Calculated properties

formula & space group & method & result \\
\hline
Cu$_3$La$_8$O$_{16}$ & P1, triclinic & r²SCAN & G-modulus 66.8 GPa; Young's modulus 174 GPa; negative ratio of transverse to axial strain 0.30; calculated density 7.03 g/cc; hydrostatic bulk modulus 144 GPa; universal anisotropy index A^U 0.24 \\
Mn$_5$B$_6$ & Cmmm, orthorhombic & PBEsol & G-modulus 184 GPa; Young's modulus 453 GPa \\
Pd$_3$Sc$_2$Si$_2$ & Pbam, orthorhombic & r²SCAN & G-modulus 77.1 GPa; Young's modulus 197 GPa; negative ratio of transverse to axial strain 0.28; calculated density 6.85 g/cc; hydrostatic bulk modulus 147 GPa; universal anisotropy index A^U 0.20 \\
Bi$_5$La$_3$O$_{12}$ & I$\bar{4}$3m, cubic & r²SCAN & G-modulus 35.2 GPa; Young's modulus 87.3 GPa; negative ratio of transverse to axial strain 0.24; calculated density 7.50 g/cc; hydrostatic bulk modulus 55.5 GPa; universal anisotropy index A^U 0.11 \\
Co$_6$Pa$_2$B & Fm$\bar{3}$m, cubic & r²SCAN & G-modulus 60 GPa; Young's modulus 165 GPa \\
Ti$_3$Se$_2$S$_4$ & P3m1, trigonal & r2SCAN+rVV10 & G-modulus 27.7 GPa; Young's modulus 67.5 GPa; negative ratio of transverse to axial strain 0.22; calculated density 3.92 g/cc; hydrostatic bulk modulus 32.8 GPa; universal anisotropy index A^U 3.3 \\
ScAgS$_2$ & R3m, rhombohedral & r²SCAN & G-modulus 22.1 GPa; Young's modulus 60.2 GPa; negative ratio of transverse to axial strain 0.36; calculated density 4.32 g/cc; hydrostatic bulk modulus 72.0 GPa; universal anisotropy index A^U 2.7 \\
InCdPSe & R3m, rhombohedral & r2SCAN+rVV10 & G-modulus 24 GPa; Young's modulus 63 GPa \\